Calculated properties

r2SCAN+rVV10 with HSE06 band edges predicts that interstitial Sr (Sr$_\text{i}$) in orthorhombic SrThBr$_6$ [#51] (remark: further charges may be stable) has a zero-phonon transition energy for hole capture by the q = +1 defect of 3.04 eV, a reorganisation energy λ for hole capture by a centre of charge +1 of 0.58 eV, a ⟨ħω⟩ (h⁺ capture, initial q = +1) of 17 meV, a HR factor S, lower limit (h⁺ capture, charge state +1) of 33.7, a classical barrier for nonradiative hole capture in charge state +1 of 2.57 eV and a photoluminescence peak energy for radiative recombination of a valence-band hole with the defect in charge state +1 of 2.45 eV.

r2SCAN with HSE06 band edges predicts that a K-on-Ba substitution (K$_\text{Ba}$) in rhombohedral ordered Ba$_{0.5}$Sr$_{0.5}$O [#166] (remark: further charges may be stable) has a zero-phonon transition energy for electron capture by the q = 0 defect of 3.35 eV.

r2SCAN+rVV10 with HSE06 band edges predicts that a Ga-on-Cu antisite defect (Ga$_\text{Cu}$) in chalcopyrite CuGaTe$_2$ (remark: further charges may be stable) has a zero-phonon transition energy for hole capture by the q = +1 defect of 0.88 eV, a reorganisation energy λ for hole capture by a centre of charge +1 of 0.25 eV, a ⟨ħω⟩ (h⁺ capture, initial q = +1) of 16 meV, a HR factor S, lower limit (h⁺ capture, charge state +1) of 15.6, a classical barrier for nonradiative hole capture in charge state +1 of 0.41 eV and a photoluminescence peak energy for radiative recombination of a valence-band hole with the defect in charge state +1 of 0.64 eV.

r2SCAN with HSE06 band edges predicts that interstitial Ti (Ti$_\text{i}$) in monoclinic TiSnO$_4$ [#8] (remark: further charges may be stable) has a zero-phonon transition energy for hole capture by the q = +3 defect of 2.73 eV, a reorganisation energy λ for hole capture by a centre of charge +3 of 0.92 eV, a ⟨ħω⟩ (h⁺ capture, initial q = +3) of 74 meV, a HR factor S, lower limit (h⁺ capture, charge state +3) of 12.3, a classical barrier for nonradiative hole capture in charge state +3 of 0.90 eV and a photoluminescence peak energy for radiative recombination of a valence-band hole with the defect in charge state +3 of 1.82 eV.

r2SCAN with HSE06 band edges gives a Ge vacancy defect (v$_\text{Ge}$) in titanite-type CaGe$_2$O$_5$ [#15] (4e site (0, 0.69, 0.25)) a zero-phonon transition energy for electron capture by the q = +1 defect of 2.63 eV, a d$_{FC}$ (electron capture, initial charge state +1) of 1.48 eV, an avg. phonon energy (e⁻ capture at q = +1) of 53 meV, a Huang–Rhys factor S (lower bound, electron capture, q = +1) of 28.0, a classical NMP barrier (e⁻ capture, initial charge state +1) of 0.22 eV and an emission peak energy for radiative electron capture in charge state +1 of 1.14 eV.

r2SCAN with HSE06 band edges predicts that Nb on Hf's site in CuInHfS4 [Imma] has a zero-phonon transition energy for hole capture by the q = 0 defect of 0.88 eV, a reorganisation energy λ for hole capture by a centre of charge 0 of 0.20 eV, a ⟨ħω⟩ (h⁺ capture, initial q = 0) of 32 meV, a HR factor S, lower limit (h⁺ capture, charge state 0) of 6.2, a classical barrier for nonradiative hole capture in charge state 0 of 0.58 eV and a photoluminescence peak energy for radiative recombination of a valence-band hole with the defect in charge state 0 of 0.68 eV.

r2SCAN with HSE06 band edges gives a Sb-on-Ge substitution (Sb$_\text{Ge}$) in tetragonal Li$_2$GeF$_6$ [#136] a zero-phonon transition energy for hole capture by the q = 0 defect of 5.41 eV, a reorganisation energy λ for hole capture by a centre of charge 0 of 2.06 eV, a ⟨ħω⟩ (h⁺ capture, initial q = 0) of 66 meV, a HR factor S, lower limit (h⁺ capture, charge state 0) of 31.2 and a photoluminescence peak energy for radiative recombination of a valence-band hole with the defect in charge state 0 of 3.35 eV.

r2SCAN+rVV10 with HSE06 band edges gives Cr on Ga's site in Ga5As3Se3 [Pmm2] (site 2g at 0 0.34 0.01) a zero-phonon transition energy for hole capture by the q = -1 defect of 0.93 eV, a reorganisation energy λ for hole capture by a centre of charge -1 of 0.16 eV, a ⟨ħω⟩ (h⁺ capture, initial q = -1) of 22 meV, a HR factor S, lower limit (h⁺ capture, charge state -1) of 7.4, a classical barrier for nonradiative hole capture in charge state -1 of 0.89 eV and a photoluminescence peak energy for radiative recombination of a valence-band hole with the defect in charge state -1 of 0.76 eV.